First-principles data

CeFe₂Al₁₀ in Cmcm by r2SCAN meta-GGA -> elastic modulus c44 77.1 GPa, elastic modulus c55 84.9 GPa, elastic modulus c66 66.9 GPa